triclinic Mn8O13F3 (space group P1) by r2SCAN+U => 3d orbital population per Mn atom (occupied states) 4.8, occupied Mn 3d band centre relative to E_F -4.49 eV, 2p orbital population per O atom (occupied states) 4.9, occupied O 2p band centre relative to E_F -3.68 eV, 2p orbital population per F atom (occupied states) 5.6, occupied F 2p band centre relative to E_F -5.80 eV
TiPtAuZn (space group F-43m) by r2SCAN => 3d orbital population per Ti atom (occupied states) 2.9, occupied Ti 3d band centre relative to E_F -2.50 eV, 5d orbital population per Pt atom (occupied states) 9.1, occupied Pt 5d band centre relative to E_F -3.68 eV, 5d orbital population per Au atom (occupied states) 9.6, occupied Au 5d band centre relative to E_F -5.42 eV